CuHg$_2$AlTe$_4$ (space group #31), at T = 300 K
functional: r²SCAN+rVV10
ω at 50% κ$_{ph}$ accumulation (100 nm grains): 30 cm^-1
ω at 90% κ$_{ph}$ accumulation (100 nm grains): 82 cm^-1